DFT results

According to r2SCAN+rVV10, La3SbN (P63/mmc, hexagonal) has a G-modulus of 30.2 GPa, a Young's modulus of 77.8 GPa, a Poisson's coefficient ν of 0.29, a volumetric mass density of 7.13 g/cm3, a bulk modulus (K) of 62.0 GPa and a universal anisotropic index of 0.24.
According to r2SCAN+rVV10, KFeSe2 (C2/c, monoclinic) has a G-modulus of 11 GPa and a Young's modulus of 29 GPa.
At the r2SCAN level, Sc2CuSi (Amm2, orthorhombic) shows a G-modulus of 58.2 GPa, a Young's modulus of 145 GPa, a Poisson's coefficient ν of 0.24, a volumetric mass density of 4.12 g/cm3, a bulk modulus (K) of 93.5 GPa and a universal anisotropic index of 0.62.
At the r2SCAN level, Be2B (I4/mcm, tetragonal) shows a G-modulus of 115 GPa and a Young's modulus of 280 GPa. When Be2B (Fm-3m) is measured, the shear modulus is 123 GPa (ceramic, ultrasonic velocity).
At the r2SCAN+rVV10 level, half-Heusler CePdBi shows a G-modulus of 36.8 GPa, a Young's modulus of 95.8 GPa, a Poisson's coefficient ν of 0.30, a volumetric mass density of 9.51 g/cm3, a bulk modulus (K) of 80.8 GPa and a universal anisotropic index of 0.12.
According to r2SCAN+rVV10, Ba6Zn2Ga (Fmmm, orthorhombic) has a G-modulus of 9.7 GPa, a Young's modulus of 24.1 GPa, a Poisson's coefficient ν of 0.25, a volumetric mass density of 4.45 g/cm3, a bulk modulus (K) of 15.3 GPa and a universal anisotropic index of 0.69.
At the r2SCAN+rVV10 level, Mn3TeS8 (R-3m, rhombohedral) shows a G-modulus of 21.8 GPa, a Young's modulus of 55.0 GPa, a Poisson's coefficient ν of 0.26, a volumetric mass density of 3.81 g/cm3, a bulk modulus (K) of 30.6 GPa and a universal anisotropic index of 5.8.
According to PBEsol, Co2FeGa (Fm-3m) has a G-modulus of 97 GPa and a Young's modulus of 254 GPa.
At the r2SCAN level, RuCuZn2 (I4/mmm, tetragonal) shows a G-modulus of 62 GPa and a Young's modulus of 166 GPa.
At the r2SCAN+rVV10 level, Cs2AgVSe4 (Ibam) shows a G-modulus of 10 GPa and a Young's modulus of 25 GPa.
According to r2SCAN, Zr2SiSb3 (P-4m2, tetragonal) has a G-modulus of 62 GPa and a Young's modulus of 154 GPa.
According to r2SCAN, Y5Mg24 (I-43m, cubic) has a G-modulus of 22 GPa and a Young's modulus of 57 GPa.
At the r2SCAN+rVV10 level, C9H16N3O2P (P21, monoclinic) shows a G-modulus of 6.5 GPa, a Young's modulus of 16.9 GPa, a Poisson's coefficient ν of 0.30, a volumetric mass density of 1.49 g/cm3, a bulk modulus (K) of 13.8 GPa and a universal anisotropic index of 1.1.
According to r2SCAN, SrZnSnSe4 (Ama2, orthorhombic) has a G-modulus of 19 GPa and a Young's modulus of 47 GPa.
At the r2SCAN level, P2Te3O11 (P21/c, monoclinic) shows a G-modulus of 26.8 GPa, a Young's modulus of 64.9 GPa, a Poisson's coefficient ν of 0.21, a volumetric mass density of 4.56 g/cm3, a bulk modulus (K) of 37.1 GPa and a universal anisotropic index of 2.2.
At the r2SCAN level, CaAuZn3 (I4mm, tetragonal) shows a G-modulus of 18.2 GPa, a Young's modulus of 50.3 GPa, a Poisson's coefficient ν of 0.38, a volumetric mass density of 7.51 g/cm3, a bulk modulus (K) of 68.6 GPa and a universal anisotropic index of 1.2.
At the r2SCAN+U level, CaYFe2O6 (Pmn21, orthorhombic) shows a G-modulus of 83.5 GPa, a Young's modulus of 215 GPa, a Poisson's coefficient ν of 0.29, a volumetric mass density of 5.05 g/cm3, a bulk modulus (K) of 168 GPa and a universal anisotropic index of 0.17.
According to r2SCAN+U, Ca3Mn2WO9 (P21/c, monoclinic) has a G-modulus of 70 GPa and a Young's modulus of 183 GPa.
At the r2SCAN level, Ca5Zn2Sb (I4/mcm, tetragonal) shows a G-modulus of 15.3 GPa, a Young's modulus of 39.7 GPa, a Poisson's coefficient ν of 0.30, a volumetric mass density of 3.20 g/cm3, a bulk modulus (K) of 32.8 GPa and a universal anisotropic index of 2.5.
According to r2SCAN, Mn3CuAl4 (Pmmm, orthorhombic) has a G-modulus of 74.4 GPa, a Young's modulus of 179 GPa, a Poisson's coefficient ν of 0.20, a volumetric mass density of 5.17 g/cm3, a bulk modulus (K) of 98.1 GPa and a universal anisotropic index of 1.5.
According to r2SCAN, La6ZnGa (I4/mmm) has a G-modulus of 20.8 GPa, a Young's modulus of 51.9 GPa, a Poisson's coefficient ν of 0.25, a volumetric mass density of 6.17 g/cm3, a bulk modulus (K) of 34.3 GPa and a universal anisotropic index of 0.82.
At the r2SCAN level, ScZr3Pd4 (I4/mmm) shows a G-modulus of 28.3 GPa, a Young's modulus of 79.3 GPa, a Poisson's coefficient ν of 0.40, a volumetric mass density of 8.38 g/cm3, a bulk modulus (K) of 137 GPa and a universal anisotropic index of 0.60.
According to r2SCAN+U, Cs2KMn3F12 (C2/c, monoclinic) has a G-modulus of 18.2 GPa, a Young's modulus of 45.8 GPa, a Poisson's coefficient ν of 0.26, a volumetric mass density of 3.87 g/cm3, a bulk modulus (K) of 30.7 GPa and a universal anisotropic index of 0.27.
At the r2SCAN level, GeO (P212121, orthorhombic) shows a G-modulus of 19 GPa and a Young's modulus of 47 GPa.
According to r2SCAN+rVV10, C6H6O8N4F4 (P21/c, monoclinic) has a G-modulus of 7 GPa and a Young's modulus of 19 GPa.
According to r2SCAN+rVV10, C7H5LaO7S (P-1, triclinic) has a G-modulus of 15.5 GPa, a Young's modulus of 41.6 GPa, a Poisson's coefficient ν of 0.34, a volumetric mass density of 2.70 g/cm3, a bulk modulus (K) of 34.5 GPa and a universal anisotropic index of 3.8.
At the r2SCAN level, ScTa2N (I4/mmm) shows a G-modulus of 93 GPa and a Young's modulus of 241 GPa.
At the r2SCAN+rVV10 level, CuPt7Sn8Te8 (P1) shows a G-modulus of 50 GPa and a Young's modulus of 128 GPa.
According to r2SCAN, RhSbAs (P21/c, monoclinic) has a G-modulus of 81 GPa and a Young's modulus of 202 GPa.
According to r2SCAN, Zr5Sn3Sb (P63/mcm, hexagonal) has a G-modulus of 69.5 GPa, a Young's modulus of 173 GPa, a Poisson's coefficient ν of 0.24, a volumetric mass density of 7.69 g/cm3, a bulk modulus (K) of 111 GPa and a universal anisotropic index of 0.03.
According to r2SCAN, Zr3O3N2 (Cmcm) has a G-modulus of 74.3 GPa, a Young's modulus of 196 GPa, a Poisson's coefficient ν of 0.32, a volumetric mass density of 5.06 g/cm3, a bulk modulus (K) of 183 GPa and a universal anisotropic index of 1.1.
According to r2SCAN, FeIr7 (Fm-3m, cubic) has a G-modulus of 210 GPa and a Young's modulus of 525 GPa.